With the study of a defect (r2SCAN+rVV10, against HSE06's band edges, with one trapped carrier's self-interaction removed), we obtain for chlorine-site sulfur (SCl) in thallium chloride (TlCl) [Pm-3m] a formation energy of the defect with the Fermi level at mid-gap, under growth conditions that favour it of 0.49 eV.

Calculations on hydrogen in an interstitial position (H_i) in lithium copper oxide (LiCuO2) [C2/m] with the study of a defect (r2SCAN, against HSE06's band edges, with one trapped carrier's self-interaction removed) yield a formation energy of the defect with the Fermi level at mid-gap, under growth conditions that favour it of 0.52 eV.

With the study of a defect (r2SCAN+rVV10, against HSE06's band edges), we obtain for hydrogen in an interstitial position (H_i) in alpha-LiIO3 a formation energy of the defect with the Fermi level at mid-gap, under growth conditions that favour it of 1.27 eV.

Calculations on arsenic-site germanium (GeAs) in BiK3As6Se12 [P-3] with the study of a defect (r2SCAN+rVV10, against HSE06's band edges) yield a formation energy of the defect with the Fermi level at mid-gap, under growth conditions that favour it of 0.45 eV.